Calculated properties

BaBiS2F in P4/nmm; r2SCAN+rVV10; splitting of the top two valence bands: 0.00 eV
monoclinic C$_{3}$H$_{8}$N$_{2}$S$_{2}$ in P2$_{1}$/c, no. 14; r2SCAN+rVV10; splitting of the top two valence bands: 0.00 eV
orthorhombic strontium tin oxide in Pnma, no. 62; DFT (r2SCAN); splitting of the top two valence bands: 0.00 eV
K2AgLaCl6 in P21/c; r2SCAN+rVV10; splitting of the top two valence bands: 0.00 eV
monoclinic Cd$_{3}$(TeO$_{3}$)$_{2}$Br$_{2}$ in C2/m, no. 12; r2SCAN+rVV10; splitting of the top two valence bands: 0.24 eV
triclinic C$_{5}$H$_{7}$N$_{11}$O$_{6}$ in P$\bar{1}$, no. 2; r2SCAN+rVV10; splitting of the top two valence bands: 0.04 eV
monoclinic C$_{7}$H$_{6}$ClNO$_{5}$ in P2$_{1}$, no. 4; r2SCAN+rVV10; splitting of the top two valence bands: 0.00 eV
BaCaSe2 in P63/mmc; r2SCAN+rVV10; splitting of the top two valence bands: 0.36 eV
monoclinic K$_{2}$Tl$_{3}$Cl$_{5}$ in C2/m, no. 12; r2SCAN+rVV10; splitting of the top two valence bands: 0.04 eV
orthorhombic Cs$_{2}$ZnPb in Cmcm, no. 63; DFT (r2SCAN); splitting of the top two valence bands: 0.36 eV
trigonal YAlWO$_{6}$ in P$\bar{3}$1c, no. 163; DFT (r2SCAN); splitting of the top two valence bands: 0.00 eV
monoclinic ordered GeSe$_{0.25}$S$_{0.75}$ in Pm, no. 6; r2SCAN+rVV10; splitting of the top two valence bands: 0.14 eV
rhombohedral LaAlF$_{6}$ in R$\bar{3}$m, no. 166; DFT (r2SCAN); splitting of the top two valence bands: 0.53 eV
Pb2YSbO6 in C2/m; DFT (r2SCAN); splitting of the top two valence bands: 0.34 eV
monoclinic C$_{14}$H$_{10}$F$_{2}$N$_{2}$ in P2$_{1}$/c, no. 14; r2SCAN+rVV10; splitting of the top two valence bands: 0.00 eV
orthorhombic BaIrH$_{5}$ in Pna2$_{1}$, no. 33; DFT (r2SCAN); splitting of the top two valence bands: 0.00 eV